Simulation summary

crystal	space group	system	functional	computed Eg (direct) [eV]	experiment
RbYS2	R-3m	-3% biaxial strain in the (0001) plane, other dimensions held	HSE06@PBE	3.790	-
zinc-blende aluminum arsenide	-	-	HSE06@PBE	2.773	smallest direct gap 3.13 eV